Calculated properties

Within r2SCAN+rVV10, KCu$_{3}$Cl$_{4}$ (I-42m, tetragonal) is found to have a unit-cell volume (16 atoms) of 329.9 Å³.
Within r2SCAN+rVV10, CaMgSe$_{2}$ (R-3m, rhombohedral) is found to have a unit-cell volume (hexagonal axes, 12 atoms) of 275.4 Å³.
Ir$_{3}$B$_{2}$ (Imma, orthorhombic) was studied in DFT-r2SCAN, where its unit-cell volume equals 235.8 Å³, its number of formula units Z equals 4 and its volume per atom equals 11.79 Å³.
Within PET-OMAD-S (machine-learned potential), SrPt$_{2}$ZnMg (I-4m2, tetragonal) is found to have a unit-cell volume of 200.6 Å³, a number of atoms in the cell of 10 and a volume per atom of 20.06 Å³.
C$_{4}$H$_{6}$O$_{2}$N$_{4}$ (Cmcm, orthorhombic) was studied in r2SCAN+rVV10, where its unit-cell volume equals 546.6 Å³ and its number of formula units Z equals 4.
Within MACE-MPA-0 (machine-learned potential), FeCoNi$_{8}$ (P4/m, tetragonal) is found to have a unit-cell volume (10 atoms) of 110.5 Å³ and a volume per atom of 11.05 Å³.
Ba$_{2}$Ag$_{2}$Au (C2/m, monoclinic) was studied in DFT-r2SCAN, where its unit-cell volume equals 642.2 Å³ and its number of atoms in the cell equals 20.
Within DFT-r2SCAN, ordered Sn$_{0.5}$Ge$_{0.5}$O$_{2}$ (Cmmm, orthorhombic) is found to have a unit-cell volume of 128.0 Å³ and a number of atoms in the cell of 12.
Within r2SCAN+U+rVV10, Mn7Sb10O18I8 (P-1) is found to have a unit-cell volume of 920.6 Å³ and a number of formula units Z of 1.
Within DFT-r2SCAN, Dy$_{2}$Pd$_{2}$Cd (P4/mbm, tetragonal) (remark: doubtful: the cell isn't fully relaxed) is found to have a unit-cell volume (Z = 2) of 223.4 Å³ and a volume per atom of 22.34 Å³.
CuMn2IO6 (R3) was studied in CHGNet 0.3.0 (machine-learned potential), where its unit-cell volume (hexagonal axes, Z = 3) equals 378.6 Å³.
Within DFT-r2SCAN, AlBrF4 (P21/c) is found to have a unit-cell volume of 174.5 Å³, a number of atoms in the cell of 12 and a volume per atom of 14.54 Å³.